DFT results

Sc2SiSe (space group I41/amd)
functional: r2SCAN+rVV10
incompressibility: 85 GPa

Mn5Al6 (space group No. 71)
functional: DFT (PBEsol)
incompressibility: 127 GPa

ordered In0.5Sc0.5N (space group No. 156)
functional: SevenNet-l3i5 (machine-learned potential)
incompressibility: 133 GPa

Ga2AlB3N2P4 (space group Cm)
functional: PET-MAD-S 1.6 (machine-learned potential)
incompressibility: 138 GPa

Sr2Rh3IrGa4 (space group No. 115)
functional: DFT (r2SCAN)
incompressibility: 108 GPa

C10H14CuN4O12 (space group P-1)
functional: r2SCAN+rVV10
incompressibility: 26 GPa

MgLi2SiTe4 (space group No. 121)
functional: DFT (PBEsol)
incompressibility: 29 GPa

Hf2Al3C4 (space group No. 194)
functional: DFT (r2SCAN)
incompressibility: 207 GPa

ScMoNi6 (space group No. 25)
functional: DFT (r2SCAN)
incompressibility: 201 GPa

C4H6Ag2F6O7S2 (space group No. 2)
functional: r2SCAN+rVV10
incompressibility: 18 GPa

MoOs3Al2 (space group P-3m1)
functional: r2SCAN+rVV10
incompressibility: 291 GPa

antifluorite Mg2Si
functional: rVV10
incompressibility: 53 GPa
experimental value: bulk modulus 57 GPa